{"formula": "SrZnSnSe4", "sg": "I222, No. 23", "xc": "r2SCAN+rVV10", "conventional cell volume (Z = 2) [Å³]": 385.7}
{"formula": "AsTaO4", "sg": "Cm, No. 8", "xc": "r2SCAN+D3(BJ)-ATM", "unit cell volume [Å³]": 167.5, "number of atoms in the cell": 12, "volume per atom [Å³]": 13.96}